Simulation summary

DFT (r2SCAN) run on Fe6Ge2N (P4/mmm) finished: volume of the conventional unit cell (Z = 1) = 105.6 Å³